Computed values

When ordered Sr1.5Ca0.5PaN3 (space group #12) is calculated with r2SCAN, the cell volume V (24 atoms) is 403.2 Å³.